DFT results

According to HSE, V_{Al} in AlHfO glass (atomic ratio Al:Hf:O = 25:12.5:62.5) (remark: this method missed its lab check; a learned potential made the glass; only 3 of 6 sites gave a value) has a σ[ε_vert(-3→-2) − E_VBM] over sites of 0.19 eV.

According to r²SCAN+rVV10, MgSnTe2 (space group P3m1, #156) has a convex hull distance ΔE_hull of 62 meV atom⁻¹, a cohesion energy of 3.17 eV/atom, a theoretical density of 4.90 g/cm³ and a formation energy E_f calculated with spin–orbit coupling (SOC) of -0.583 eV/atom.

According to r²SCAN+rVV10, KN2SO2F5 (space group P21/m, #11) has a mean net atomic charge of K from Bader analysis of 0.91 e, a mean net atomic charge of N from Bader analysis of 0.05 e, a mean net atomic charge of S from Bader analysis of 3.58 e, a mean net atomic charge of O from Bader analysis of -0.58 e and a mean net atomic charge of F from Bader analysis of -0.69 e.

At the r²SCAN level, Ag2GeTeO6 (space group R3, #146) (remark: without LO-TO splitting) shows an ω_max(Γ) of 682 1/cm.

According to r²SCAN, InGaWO6 (space group P-31c, #163) has an In 5s orbital occupancy per atom of 0.5, a barycentre of the filled part of the In 5s band referenced to the valence band edge E_v of -5.01 eV, an In 5p orbital occupancy per atom of 0.7, a barycentre of the filled part of the In 5p band referenced to the valence band edge E_v of -3.43 eV, a Ga 4s orbital occupancy per atom of 0.5 and a barycentre of the filled part of the Ga 4s band referenced to the valence band edge E_v of -5.52 eV.

According to r²SCAN, SrIrPdSn2 (space group P4/nmm, #129) has a mean net atomic charge of Sr from Bader analysis of 1.44 e, a mean net atomic charge of Ir from Bader analysis of -1.46 e, a mean net atomic charge of Pd from Bader analysis of -0.77 e and a mean net atomic charge of Sn from Bader analysis of 0.39 e.

According to r²SCAN, Pt3Rh (space group P-6m2, #187) (remark: doubtful) has an intrinsic resistivity at 300 K of 24 μΩ-cm.

According to r²SCAN+rVV10 shifted to the HSE06 gap, NaTcCl5 (space group C2/c) has a computed energy difference ΔE (absorption onset minus band gap) of 0.25 eV, a photon energy at which the direct absorption coefficient reaches 10 μm⁻¹ of 3.03 eV, an optical absorption coefficient for vertical transitions at a wavelength of 589 nm of 0.00 per μm and an ideal solar cell efficiency η (thickness L = 0.5 μm, direct absorption) of 11.4 %.

According to MACE-MPA-0 (machine-learned potential), Sn2Si4CGe5 (space group R3, #146) has a VRH shear modulus G of 25.00 GPa, an E_Hill of 64.96 GPa, an elastic constant C11 of 83.57 GPa, an elastic constant C12 of 35.09 GPa, an elastic constant C13 of 35.37 GPa and an elastic constant C33 of 110.9 GPa.

According to r²SCAN, neutral V_{Zr} (5-fold site) in Zr5Sb3 (space group P63/mcm, #193) (32 atoms/cell) has a density of states within about 0.4 eV of the Fermi energy of 0.686 states/eV per atom.

At the r²SCAN level, a RhCo(10-10) slab (space group P-3m1, #164) (11.3 Å thick layer) shows a total magnetic moment per atom of 1.2 Bohr magnetons per atom.

At the HSE level, the (110) surface of Zn8TeSe7 (space group F-43m) (ending in Zn4TeSe3 over Zn4Se4, from the bulk band edges) shows a valence band maximum below the vacuum level of 6.1 eV.